AuPt$_2$Mg$_3$GdLa$_2$ (space group Amm2) | DFT (r2SCAN) | E$_{hull}$ 5 meV per atom | cohesive energy E$_c$ 4.41 eV/atom | Fermi-level density of states 0.69 per eV per atom | γ$_{bare}$ 14.67 mJ/(mol K²) | crystallographic density D$_x$ 8.66 g/cm³ | ΔH$_f$ (incl. SOC) -0.872 eV/atom
CrNbO4 (space group I41md) | a learned potential, harmonic, at constant volume, on a structure that the potential relaxed and DFT didn't | constant-volume heat capacity C$_V$ at 298 K (MLIP, harmonic approximation) 108.6 J/(mol K)
ZrSnO4 (space group P2/c), element: Zr | harmonic phonons in HSE06 (as a correction to r2SCAN's) | HSE06 ratio of the top to the bottom of the first phonon gap (1 if gapless) 1 | vibrational zero-point energy (ZPE) with the HSE06 hybrid functional 69.6 meV per atom | vibrational entropy at 298 K (HSE06) 106.2 J/(mol K) | C$_V$ (298 K, harmonic, HSE06) 112.2 J/(mol K) | mean vibration frequency ⟨ω⟩ of zirconium atoms at the HSE06 level 223 1/cm | Zr mean force constant ⟨F⟩ from HSE06 344 N/m
6H-perovskite Ir$_2$ZrBa$_3$O$_9$ | DFT (r2SCAN) | E$_{hull}$ 0.0 meV per atom | cohesive energy E$_c$ 5.89 eV/atom | Fermi-level density of states 0.05 per eV per atom | γ$_{bare}$ 2.0 mJ/(mol K²) | crystallographic density D$_x$ 8.19 g/cm³ | ΔH$_f$ (incl. SOC) -2.464 eV/atom
ordered Mo$_{0.5}$W$_{1.5}$O$_3$ (space group R3) | PBEsol+DMFT | γ$_{el}$ 0.705 mJ/(mol K²)
Al$_{12}$Rh$_4$Eu$_3$ (space group P6$_3$/mmc) | DFT (r2SCAN) | E$_{hull}$ 0.0 meV per atom | cohesive energy E$_c$ 4.55 eV/atom | Fermi-level density of states 0.52 per eV per atom | γ$_{bare}$ 23.4 mJ/(mol K²) | crystallographic density D$_x$ 6.07 g/cm³
InPt$_2$Hf$_2$ (space group P4/mbm) | DFT (r2SCAN) | E$_{hull}$ 13 meV per atom | cohesive energy E$_c$ 6.32 eV/atom | Fermi-level density of states 0.40 per eV per atom | γ$_{bare}$ 4.65 mJ/(mol K²) | crystallographic density D$_x$ 14.96 g/cm³ | ΔH$_f$ (incl. SOC) -1.013 eV/atom
Ru$_5$MgY$_2$B$_2$ (space group P4/mbm) | DFT (r2SCAN) | E$_{hull}$ 94 meV per atom | cohesive energy E$_c$ 5.71 eV/atom | Fermi-level density of states 0.88 per eV per atom | γ$_{bare}$ 20.9 mJ/(mol K²) | crystallographic density D$_x$ 8.36 g/cm³